r²SCAN run on Ga2CuNi4La (R-3m) finished: energy above hull (E_hull) = 66 meV per atom, E_coh = 4.35 eV per atom, DOS at E_F = 0.45 per eV per atom, bare electronic specific heat coefficient γ = 8.48 mJ/(mol K²), mass per unit volume = 8.17 g cm⁻³